We ran DFT-r2SCAN on Li3SbO4 (P2/c) and found that its mean force-constant self-term for Li is 56 N/m, its mean force-constant self-term for Sb is 634 N/m and its mean force-constant self-term for O is 212 N/m.
When KCa2Ta3O10 (P4/mmm, tetragonal) is calculated with DFT-r2SCAN, the splitting of the top two valence bands is 0.00 eV.